Calculated properties

formula	space group	system	method	remark	result
Al3 As1 P1 Sb1	P3m1, #156	-	DFT (PBEsol)	-	minimum optical phonon frequency ω_min at the Γ point (imaginary modes negative) 51.61 cm^-1; mean linear expansion coefficient α at 300 K 3.417 ×10⁻⁶ K⁻¹; α_⊥c(300 K) 3.633 ×10⁻⁶ K⁻¹; linear thermal expansion coefficient parallel to the c axis at 300 K 2.984 ×10⁻⁶ K⁻¹; Grüneisen coefficient at a temperature of 300 K 0.457; Cp (300 K) 132.00 J/(mol K)
ordered ScAs0.2P0.8	I4/m, #87	-	r2SCAN meta-GGA	-	energy above the convex hull 4 meV per atom; E_coh per atom 5.32 eV atom⁻¹; DOS at E_F 0.10 per eV per atom; unenhanced Sommerfeld coefficient γ 0.48 mJ/(mol K²); D_calc 3.67 g cm⁻³
Ni3Sn4 with 5/12 of the Sn sublattice occupied by Al	-	-	r2SCAN meta-GGA	it fails the test of stability	excess volume relative to the pure elements -7.11 %; heat of formation (ΔH_form) -0.300 eV/atom; E_hull (compound itself excluded from the hull) 0.13 eV/atom
B2 Cd1 Ge1 O6	R-3, #148	-	r2SCAN meta-GGA	-	minimum optical phonon frequency ω_min at the Γ point (imaginary modes negative) 144.7 cm^-1; mean linear expansion coefficient α at 300 K 5.832 ×10⁻⁶ K⁻¹; Grüneisen coefficient at a temperature of 300 K 1.045; Cp (300 K) 154.4 J/(mol K); entropy at 298.15 K 140.0 J/(mol K)
Ni3 P4 Sc2	P-4m2, #115	-	r2SCAN meta-GGA	-	energy above the convex hull 11 meV per atom; E_coh per atom 4.99 eV atom⁻¹; DOS at E_F 0.31 per eV per atom; unenhanced Sommerfeld coefficient γ 6.57 mJ/(mol K²); D_calc 5.18 g cm⁻³
iron disilicide (FeSi2)	-	(110) slab, about 8 Å thick	PBEsol+DMFT	-	Sommerfeld coefficient γ 6.579 mJ/(mol K²)
SnC2O4	C2/c	-	r2SCAN+rVV10	-	isochoric molar heat capacity at 50 K 28.0 J/(mol K); isochoric molar heat capacity at 100 K 56.7 J/(mol K); isochoric molar heat capacity at 200 K 88.9 J/(mol K); isochoric molar heat capacity at 298 K 107.8 J/(mol K); isochoric molar heat capacity at 600 K 141.4 J/(mol K); isochoric molar heat capacity at 1000 K 158.9 J/(mol K)
Ca1 Co1 F6 Ni1	P42nm, #102	-	r2SCAN+U	-	vib. entropy (50 K) 18.0 J/(mol K); vib. entropy (100 K) 61.2 J/(mol K); vib. entropy (200 K) 151.2 J/(mol K); vib. entropy (298 K) 222.3 J/(mol K); vib. entropy (600 K) 367.2 J/(mol K); vib. entropy (1000 K) 478.8 J/(mol K)
Mo2 Nb1 W1	Fm-3m, #225	-	r2SCAN meta-GGA	-	energy above the convex hull 0.0 meV per atom; E_coh per atom 6.52 eV atom⁻¹; DOS at E_F 0.49 per eV per atom; unenhanced Sommerfeld coefficient γ 4.68 mJ/(mol K²); D_calc 12.03 g cm⁻³; formation energy with SOC -0.101 eV atom⁻¹
Ba2NiRuO6	R-3m	-	r2SCAN+U	-	energy above the convex hull 31 meV per atom; DOS at E_F 0.64 per eV per atom; unenhanced Sommerfeld coefficient γ 15.0 mJ/(mol K²); D_calc 6.56 g cm⁻³
Ca4 Pd3 Pt1	P4/mmm, #123	-	r2SCAN meta-GGA	-	energy above the convex hull 14 meV per atom; E_coh per atom 4.03 eV atom⁻¹; DOS at E_F 0.30 per eV per atom; unenhanced Sommerfeld coefficient γ 5.60 mJ/(mol K²); D_calc 6.58 g cm⁻³; formation energy with SOC -0.719 eV atom⁻¹
B2 CoGa	Pm-3m	+1% biaxial strain in the (111) plane	PBEsol+DMFT	-	Sommerfeld coefficient γ 3.904 mJ/(mol K²)
L12 Cu3Al	Pm-3m	-	r2SCAN meta-GGA	-	vib. entropy (50 K) 8.0 J/(mol K); vib. entropy (100 K) 34.8 J/(mol K); vib. entropy (200 K) 85.2 J/(mol K); vib. entropy (298 K) 120.4 J/(mol K); vib. entropy (600 K) 187.6 J/(mol K); vib. entropy (1000 K) 238.0 J/(mol K)
LiSr3PtO6	R-3c	-	r2SCAN meta-GGA	-	energy above the convex hull 0.0 meV per atom; E_coh per atom 4.95 eV atom⁻¹; DOS at E_F 0.50 per eV per atom; unenhanced Sommerfeld coefficient γ 13.0 mJ/(mol K²); D_calc 6.24 g cm⁻³; formation energy with SOC -2.269 eV atom⁻¹
Co4 Ge12 In1 Y7	P4/m, #83	-	r2SCAN meta-GGA	-	energy above the convex hull 0.0 meV per atom; E_coh per atom 4.71 eV atom⁻¹; DOS at E_F 0.43 per eV per atom; unenhanced Sommerfeld coefficient γ 24.0 mJ/(mol K²); D_calc 6.85 g cm⁻³
Ba1 Ge3 Zn1	I4mm, #107	-	r2SCAN meta-GGA	-	energy above the convex hull 66 meV per atom; E_coh per atom 3.38 eV atom⁻¹; DOS at E_F 0.31 per eV per atom; unenhanced Sommerfeld coefficient γ 3.60 mJ/(mol K²); D_calc 6.19 g cm⁻³